First-principles data

coesite (SiO₂) [C2/c, no. 15], (010) plane strained biaxially by -1.6% | r2SCAN meta-GGA | calculated energy gap 6.66 eV [lab value: unstrained SiO2 (phase not stated): band gap 9.1 eV (298 K)]
Mn₆AlGe [C2/m, no. 12] | r2SCAN+rVV10 | magnetic moment 0.39 μB per atom
Li₂YbSnO₄ [Imm2, no. 44] | r2SCAN meta-GGA | volume 11.5 Å³/atom
Li₃CrU₂S₆ [P1̄, no. 2] | HSE06 hybrid DFT | calculated direct gap Eg^dir 0.91 eV